- RbCaInP2 (rubidium calcium indium phosphide) [P-4m2]: PBE unit-cell volume 174.3 Å³, number of atoms in the cell 5
- Hf3ZrN (hafnium zirconium nitride) [Pm-3m]: PBEsol unit-cell volume (Z = 1) 89.16 Å³